Simulation summary

## Ca3Ga2P4 in #58
r²SCAN results
volume of the unit cell (18 atoms): 397.3 Å³

## hematite (ferric oxide)
HSE06+D3 results
unit cell volume (hexagonal axes): 297.0 Å³
number of formula units Z: 6

## KMoAsO6 in #149
r²SCAN results
cell volume V (9 atoms): 131.0 Å³

## WMo3O12 in #6
rVV10 results
cell volume: 206.3 Å³
number of formula units Z: 1

## lawrencite (FeCl2) in R-3m
PBE+U results
unit cell volume (hexagonal axes, Z = 3): 235.0 Å³
volume per atom: 26.11 Å³

## Li2MgCd in #194
PBE results
cell volume: 172.2 Å³
number of atoms in the cell: 8
volume per atom: 21.53 Å³

## Au3Sn2Pb in #155
PBEsol results
volume of the unit cell (hexagonal axes): 839.6 Å³
number of atoms in the cell: 36
volume per atom: 23.32 Å³

## Fr2Na3I2Br3 in #12
PET-MAD-S 1.6 (machine-learned potential) results
unit cell volume (Z = 2): 789.6 Å³

## PbGeO3 in Pm-3m
MACE-MPA-0 (machine-learned potential) results
unit cell volume (5 atoms): 59.89 Å³

## Na3AgO in Pm-3m
BLYP+D3(BJ) results
cell volume V: 90.05 Å³
number of formula units Z: 1

## NiRhP in #129
r²SCAN results
unit cell volume: 71.10 Å³
number of atoms in the cell: 6

## PbCdSe2 in #123
MACE-MPA-0 (machine-learned potential) results
volume of the conventional unit cell (8 atoms): 197.0 Å³
volume per atom: 24.63 Å³

## ScNbMo2 in #225
r²SCAN results
cell volume V (16 atoms): 275.7 Å³
volume per atom: 17.23 Å³

## GaP (gallium phosphide) in #42
optB88-vdW results
unit cell volume: 198.3 Å³
number of atoms in the cell: 8

## RbNi(CN)2Br in #139
r²SCAN results
conventional cell volume (28 atoms): 575.7 Å³

## TaW3 in #166
PET-OMAD-S (machine-learned potential) results
unit cell volume (hexagonal axes, Z = 3): 193.3 Å³

## HgGaSbTe in #160
MACE-MPA-0 (machine-learned potential) results
volume of the conventional unit cell (hexagonal axes): 399.1 Å³
number of formula units Z: 3
volume per atom: 33.26 Å³

## FrLiHgS2 in I-4m2
PET-MAD-S 1.6+D3(BJ) (machine-learned potential) results
volume of the unit cell (Z = 2): 267.8 Å³

## AlB7N8 in #35
PBE+D3(BJ) results
conventional cell volume: 300.6 Å³
number of atoms in the cell: 32

## Ca3Pd2Sn7 in #65
r²SCAN results
cell volume V: 614.9 Å³
number of atoms in the cell: 24

## Ru2CuAl3 in #123
LDA results
cell volume (Z = 1): 77.01 Å³

## Zr4TiC4 in I4/m
PBEsol results
unit cell volume: 244.9 Å³
number of formula units Z: 2

## CaAuAs in #186
r²SCAN results
remark: doubtful
unit cell volume: 135.2 Å³
number of formula units Z: 2

## InSbSeTe2 in #160
PBE+D3(BJ) results
unit cell volume (hexagonal axes, 15 atoms): 433.3 Å³

## cubic germanium telluride in #225
rev-vdW-DF2 results
unit-cell volume: 223.9 Å³
number of formula units Z: 4

## Pb2CdSnS4 in #10
r²SCAN results
conventional cell volume: 195.4 Å³
number of formula units Z: 1

## Mn2SeS in #59
r2SCAN+rVV10 results
unit cell volume: 144.6 Å³
number of formula units Z: 2

## Tl2SnTe3 in #62
r²SCAN results
unit cell volume (Z = 8): 1701 Å³

## AuNi2In2 in #107
PET-OMat-S (machine-learned potential) results
unit cell volume (10 atoms): 173.3 Å³

## SrMgS2O8 in R-3
r²SCAN results
volume of the conventional unit cell (hexagonal axes): 420.7 Å³
number of atoms in the cell: 36

## BaAuGaSe3 in #103
r2SCAN+rVV10 results
unit cell volume: 1278 Å³
number of formula units Z: 8
volume per atom: 26.62 Å³

## NpBr2Cl3 in #44
r2SCAN+rVV10 results
cell volume V: 470.6 Å³
number of atoms in the cell: 12